## Al2Mg3Sc2 (No. 65)
r2SCAN meta-GGA results
R(450 nm): 66 %
R(550 nm): 67 %
R(633 nm): 69 %
R(650 nm): 68 %

## Mg3BN3 (P63/mmc), B on N's site, site 4e at 0 0 0.08
r2SCAN with HSE06 band edges results
remark: further charges may be stable
number of unpaired electrons in the 0 charge state: 2
number of unpaired electrons in the -1 charge state: 1
number of unpaired electrons in the -2 charge state: 0.00